Computed values

The Mössbauer signal from 119Sn nuclei in PbSnCl6 (R-3) was studied in r2SCAN+rVV10, where its isomer shift (IS) at the Sn site relative to CaSnO3 or SnO2 equals 0.69 mm/s, its nuclear quadrupole splitting of Sn equals -0.01 mm/s, its EFG Vzz (Sn) equals 0.087 ×10²¹ V/m² and its η of the EFG at Sn equals 0.00.
The Mössbauer signal from 119Sn nuclei in Sc2Hf2Sn2C (I4/mmm) was studied in DFT (r2SCAN), where its isomer shift (IS) at the Sn site relative to CaSnO3 or SnO2 equals 1.74 mm/s, its nuclear quadrupole splitting of Sn equals 0.43 mm/s, its EFG Vzz (Sn) equals -5.22 ×10²¹ V/m² and its η of the EFG at Sn equals 0.00.
The 119Sn Mössbauer spectrum of Pd7SnSb2Te2 (I4/mmm) was studied in DFT (r2SCAN), where its isomer shift (IS) at the Sn site relative to CaSnO3 or SnO2 equals 1.63 mm/s, its nuclear quadrupole splitting of Sn equals -0.14 mm/s, its EFG Vzz (Sn) equals 1.66 ×10²¹ V/m² and its η of the EFG at Sn equals 0.00.
Within r2SCAN+rVV10, the Mössbauer signal from 119Sn nuclei in SnO (Pca2_1) is found to have an isomer shift (IS) at the Sn site relative to CaSnO3 or SnO2 of 2.71 mm/s, a nuclear quadrupole splitting of Sn of 2.21 mm/s, an EFG Vzz (Sn) of -26.4 ×10²¹ V/m² and a η of the EFG at Sn of 0.24.
The Mössbauer signal from 119Sn nuclei in YMg2Sn (P4/mmm) was studied in DFT (r2SCAN), where its isomer shift (IS) at the Sn site relative to CaSnO3 or SnO2 equals 1.81 mm/s, its nuclear quadrupole splitting of Sn equals -1.36 mm/s, its EFG Vzz (Sn) equals 16.4 ×10²¹ V/m² and its η of the EFG at Sn equals 0.00.
The Mössbauer signal from 119Sn nuclei in La12Zn5Sn (Immm) was studied in DFT (r2SCAN), where its isomer shift (IS) at the Sn site relative to CaSnO3 or SnO2 equals 1.83 mm/s, its nuclear quadrupole splitting of Sn equals 0.77 mm/s, its EFG Vzz (Sn) equals -9.33 ×10²¹ V/m² and its η of the EFG at Sn equals 0.03.
The 119Sn Mössbauer spectrum of FeSn2 (Fm-3m) was studied in DFT (r2SCAN), where its isomer shift (IS) at the Sn site relative to CaSnO3 or SnO2 equals 2.01 mm/s, its nuclear quadrupole splitting of Sn equals -0.06 mm/s, its EFG Vzz (Sn) equals 0.68 ×10²¹ V/m² and its η of the EFG at Sn equals 0.00.
The Mössbauer signal from 119Sn nuclei in Ni5Ga2Sn (I4/mmm) was studied in DFT (r2SCAN), where its isomer shift (IS) at the Sn site relative to CaSnO3 or SnO2 equals 1.36 mm/s, its nuclear quadrupole splitting of Sn equals -0.17 mm/s, its EFG Vzz (Sn) equals 2.11 ×10²¹ V/m² and its η of the EFG at Sn equals 0.00.
The Mössbauer signal from 119Sn nuclei in Y6SnAs2Te3 (C2/m) was studied in r2SCAN+rVV10, where its isomer shift (IS) at the Sn site relative to CaSnO3 or SnO2 equals 1.88 mm/s, its nuclear quadrupole splitting of Sn equals -0.11 mm/s, its EFG Vzz (Sn) equals 1.32 ×10²¹ V/m² and its η of the EFG at Sn equals 0.11.
Within DFT (r2SCAN), the Mössbauer signal from 119Sn nuclei in AgInSnS4 (Imma) is found to have an isomer shift (IS) at the Sn site relative to CaSnO3 or SnO2 of 1.21 mm/s, a nuclear quadrupole splitting of Sn of 0.37 mm/s, an EFG Vzz (Sn) of -4.27 ×10²¹ V/m² and a η of the EFG at Sn of 0.57.
The 119Sn Mössbauer spectrum of BaHgSn2Br8 (P-1) was studied in r2SCAN+rVV10, where its isomer shift (IS) at the Sn site relative to CaSnO3 or SnO2 equals 3.93 mm/s, its nuclear quadrupole splitting of Sn equals 0.53 mm/s, its EFG Vzz (Sn) equals -6.32 ×10²¹ V/m² and its η of the EFG at Sn equals 0.13.
The Mössbauer signal from 119Sn nuclei in SrZnSnF6 (P312) was studied in DFT (r2SCAN), where its isomer shift (IS) at the Sn site relative to CaSnO3 or SnO2 equals 4.54 mm/s, its nuclear quadrupole splitting of Sn equals -0.03 mm/s, its EFG Vzz (Sn) equals 0.39 ×10²¹ V/m² and its η of the EFG at Sn equals 0.00.
Within DFT (r2SCAN), the 119Sn Mössbauer spectrum of Pt9Al2Sn (P4/mmm) is found to have an isomer shift (IS) at the Sn site relative to CaSnO3 or SnO2 of 1.52 mm/s, a nuclear quadrupole splitting of Sn of -0.32 mm/s, an EFG Vzz (Sn) of 3.84 ×10²¹ V/m² and a η of the EFG at Sn of 0.00.
The Mössbauer signal from 119Sn nuclei in Ta4SnB3 (P6_3/mmc) was studied in DFT (r2SCAN), where its isomer shift (IS) at the Sn site relative to CaSnO3 or SnO2 equals 1.84 mm/s, its nuclear quadrupole splitting of Sn equals 1.96 mm/s, its EFG Vzz (Sn) equals -23.6 ×10²¹ V/m² and its η of the EFG at Sn equals 0.00.
Within r2SCAN+rVV10, the Mössbauer signal from 119Sn nuclei in Cs2U2SnTe6 (C2/m) is found to have an isomer shift (IS) at the Sn site relative to CaSnO3 or SnO2 of 3.69 mm/s, a nuclear quadrupole splitting of Sn of 0.25 mm/s, an EFG Vzz (Sn) of -3.07 ×10²¹ V/m² and a η of the EFG at Sn of 0.10.
Within DFT (r2SCAN), the Mössbauer signal from 119Sn nuclei in Sc6Rh5Sn (Immm) is found to have an isomer shift (IS) at the Sn site relative to CaSnO3 or SnO2 of 1.91 mm/s, a nuclear quadrupole splitting of Sn of -0.09 mm/s, an EFG Vzz (Sn) of 1.03 ×10²¹ V/m² and a η of the EFG at Sn of 0.57.
Within r2SCAN+rVV10, the Mössbauer signal from 119Sn nuclei in Rb2MnSnS4 (I-4) is found to have an isomer shift (IS) at the Sn site relative to CaSnO3 or SnO2 of 1.34 mm/s, a nuclear quadrupole splitting of Sn of -0.50 mm/s, an EFG Vzz (Sn) of 6.08 ×10²¹ V/m² and a η of the EFG at Sn of 0.00.
The Mössbauer signal from 119Sn nuclei in SnTe5 (P2/m) was studied in r2SCAN+rVV10, where its isomer shift (IS) at the Sn site relative to CaSnO3 or SnO2 equals 2.65 mm/s, its nuclear quadrupole splitting of Sn equals 0.32 mm/s, its EFG Vzz (Sn) equals -3.66 ×10²¹ V/m² and its η of the EFG at Sn equals 0.49.
Within DFT (r2SCAN), the Mössbauer signal from 119Sn nuclei in Zr4ZnSnC2 (P-6m2) is found to have an isomer shift (IS) at the Sn site relative to CaSnO3 or SnO2 of 2.08 mm/s, a nuclear quadrupole splitting of Sn of 2.68 mm/s, an EFG Vzz (Sn) of -32.3 ×10²¹ V/m² and a η of the EFG at Sn of 0.00.
Within r2SCAN+rVV10, the Mössbauer signal from 119Sn nuclei in Hg2SnF6 (P-1) is found to have an isomer shift (IS) at the Sn site relative to CaSnO3 or SnO2 of -0.21 mm/s, a nuclear quadrupole splitting of Sn of -0.83 mm/s, an EFG Vzz (Sn) of 9.70 ×10²¹ V/m² and a η of the EFG at Sn of 0.40.
The 119Sn Mössbauer spectrum of Ni6Sn2B (Fm-3m) was studied in DFT (r2SCAN), where its isomer shift (IS) at the Sn site relative to CaSnO3 or SnO2 equals 1.32 mm/s and its nuclear quadrupole splitting of Sn equals 0.00 mm/s.
The Mössbauer signal from 119Sn nuclei in MnSn2 (I4/mcm) was studied in DFT (r2SCAN), where its isomer shift (IS) at the Sn site relative to CaSnO3 or SnO2 equals 2.28 mm/s and its nuclear quadrupole splitting of Sn equals 1.06 mm/s.
The Mössbauer signal from 119Sn nuclei in Ba4Ga3Sn (Pmm2) was studied in DFT (r2SCAN), where its isomer shift (IS) at the Sn site relative to CaSnO3 or SnO2 equals 1.94 mm/s, its nuclear quadrupole splitting of Sn equals 0.83 mm/s, its EFG Vzz (Sn) equals -8.80 ×10²¹ V/m² and its η of the EFG at Sn equals 0.92.
The Mössbauer signal from 119Sn nuclei in Rb2Li2SnO4 (C2/m) was studied in DFT (r2SCAN), where its isomer shift (IS) at the Sn site relative to CaSnO3 or SnO2 equals 0.38 mm/s, its nuclear quadrupole splitting of Sn equals 1.06 mm/s, its EFG Vzz (Sn) equals 11.1 ×10²¹ V/m² and its η of the EFG at Sn equals 1.
Within DFT (r2SCAN), the Mössbauer signal from 119Sn nuclei in Y3PdSn3Ge2 (P-62m) is found to have an isomer shift (IS) at the Sn site relative to CaSnO3 or SnO2 of 2.12 mm/s, a nuclear quadrupole splitting of Sn of 1.08 mm/s, an EFG Vzz (Sn) of -12.7 ×10²¹ V/m² and a η of the EFG at Sn of 0.36.